Calculated properties

With r2SCAN shifted to the HSE06 gap, we obtain for K$_2$TiTeO$_6$ (space group R3, rhombohedral) a refractive index for 589 nm light polarised normal to the c axis of 1.91 and a refractive index n in the crystallographic c direction at λ = 589 nm of 1.81. Calculations on V$_2$F$_7$ (space group Imma, orthorhombic) with r2SCAN yield a theoretical density of 3.04 g/cm³, an energy above the convex hull of competing phases of 7 meV atom⁻¹ and an E$_{coh}$ of 4.90 eV/atom. Calculations on amorphous Ge27As20Te53 with r2SCAN+rVV10 (remark: a learned potential made the glass; this method failed its lab check; its conductivities tend to be low) yield a thermal conductivity (Allen-Feldman, 600 K) of 0.139 W/(m·K). Calculations on Y$_4$Pd$_3$Ga$_{16}$ (space group P4/mmm, tetragonal) with r2SCAN yield an electric field gradient V$_{zz}$ at Y of 3.15 ×10²¹ V/m² and a η$_Q$(Y) of 0.35. Calculations on the point defect Co$_{\mathrm{Ir}}$ in RuIr$_3$ (space group P6$_3$/mmc, hexagonal) (1-in-18 replacement) with LDA (remark: doubtful: it includes the strain energy of another functional's geometry) yield a substitution energy E$_{sub}$ of 0.1 eV. With HSE06, we obtain for the point defect F$_{\mathrm{O}}$ in La$_2$Zn$_2$O$_5$ (space group Pnma, orthorhombic) (8d site (0.21, 0.52, 0.29)) a charge-state transition level (+/-) referenced to the VBM of 3.05 eV and a charge-state transition level (+/-) under the CBM of 0.35 eV. Calculations on Na$_2$Fe(SO$_4$)F$_3$ (space group P2$_1$/m, monoclinic) with r2SCAN+U yield a bulk modulus B$_0$ of 35 GPa. Calculations on EuAg$_2$Si$_2$ (space group I4/mmm, tetragonal) with PBEsol yield a plasma energy of the carriers of each spin of 2.6 eV, a Fermi-level DOS for each spin direction of 0.23 per eV per atom, a λ$_{ep}$ in each spin channel of 0.13 and a transport EPC parameter in each spin channel of 0.15. With r2SCAN+rVV10, we obtain for a tetragonal YVO$_4$(100)/hexagonal SrCuAs(0001) junction an ideal work of separation of 0.92 J m⁻², a minimum distance across the interface d$_{min}$ of 2.48 Å and a dipole potential step across the interface of 2.38 eV. With HSE06, we obtain for ZnAl2GeN4 (space group I-42m) a HSE06 Raman shift of the most intense line above 50 cm⁻¹ of 761 cm-1, a HSE06 Raman efficiency of the most intense line above 50 cm⁻¹ of 66.7 10⁻⁹ per cm and steradian, a total Raman scattering efficiency above 50 cm⁻¹ (HSE06, LO modes excluded) of 139.2 10⁻⁹ per cm and steradian, a strongest-peak-to-total Raman area ratio A$_{peak}$/A$_{total}$ (HSE06) of 48 % and a maximum phonon frequency ω$_{max}$ at Γ (HSE06, no NAC) of 761 cm-1. With HSE06, we obtain for Ga5Al3O12 (space group P1) a formation energy of -2.4 eV/atom. Calculations on Sc$_2$InSn$_3$ (space group I4$_1$/amd, tetragonal) with r2SCAN yield an electric field gradient V$_{zz}$ at Sc of 0.16 ×10²¹ V/m², a η$_Q$(Sc) of 0.02, a Sc quadrupolar coupling magnitude of 0.858 MHz, a highest zero-field quadrupole resonance frequency of the Sc nuclei of 0.184 MHz, an electric field gradient V$_{zz}$ at In of 1.23 ×10²¹ V/m² and a η$_Q$(In) of 0.00. With r2SCAN+rVV10, we obtain for Rb$_2$NaTl$_3$Br$_6$ (space group C2/m, monoclinic) an electric field gradient V$_{zz}$ at Rb of 0.95 ×10²¹ V/m², a η$_Q$(Rb) of 0.86, a Rb quadrupolar coupling magnitude of 3.08 MHz, a highest zero-field quadrupole resonance frequency of the Rb nuclei of 1.72 MHz, an electric field gradient V$_{zz}$ at Na of 0.35 ×10²¹ V/m² and a η$_Q$(Na) of 0.38. With HSE06, we obtain for CaAg2SnS4 (space group P-42m) a calculated direct gap E$_g$^dir of 1.85 eV. Calculations on SrZn$_2$Cl$_6$ (space group C2/c, monoclinic) with r2SCAN+rVV10 yield a nearest-neighbour Zn–Cl distance of 2.21 Å and a nearest-neighbour Sr–Cl distance of 2.87 Å. Calculations on Sr$_4$Sn$_5$Ge$_2$ (space group P2/m, monoclinic) with r2SCAN yield an average volume of strontium atoms by Bader partitioning of 21.1 Å3, an average volume of tin atoms by Bader partitioning of 37.9 Å3 and an average volume of germanium atoms by Bader partitioning of 30.5 Å3.